Calculated properties

compound & space group & case & theory & average Mössbauer isomer shift (IS) referenced to CaSnO$_{3}$ or SnO$_{2}$ [mm/s] \\
\hline
orthorhombic Sn$_{3}$Pt$_{2}$PdLa$_{2}$Ca & Amm2 & 119Sn Mössbauer resonance & r2SCAN meta-GGA & 1.85 \\
triclinic FeTi$_{3}$Sn$_{2}$P$_{6}$O$_{24}$ & P1 & 119Sn Mössbauer resonance & r2SCAN meta-GGA & 3.72 \\
La2Ir4GaSn3 & P-4m2 & 119Sn Mössbauer spectrum & r2SCAN meta-GGA & 1.52 \\
Sr2Rh4CuSn3 & P-4m2 & 119Sn Mössbauer spectrum & r2SCAN meta-GGA & 1.74 \\
triclinic Sn$_{8}$Ag$_{2}$Ir & P$\bar{1}$ & 119Sn Mössbauer resonance & r2SCAN meta-GGA & 2.32 \\
La3Ni2Sn7 & Cmmm & 119Sn Mössbauer spectrum & r2SCAN meta-GGA & 2.08 \\
monoclinic Sn$_{4}$La$_{3}$Ca$_{2}$ & P2$_{1}$/c & 119Sn Mössbauer resonance & r2SCAN meta-GGA & 1.95 \\
Ti2PdPtSn2 & Pm & 119Sn Mössbauer spectrum & r2SCAN meta-GGA & 1.50 \\
monoclinic SnIn$_{4}$Ag$_{2}$ & Cm & 119Sn Mössbauer resonance & r2SCAN meta-GGA & 2.46 \\
tetragonal Sn$_{2}$AuPdBa & P4/nmm & 119Sn Mössbauer resonance & r2SCAN meta-GGA & 2.04 \\
orthorhombic Sn$_{2}$Pd$_{2}$Eu$_{3}$ & Pbcm & 119Sn Mössbauer resonance & r2SCAN meta-GGA & 1.78 \\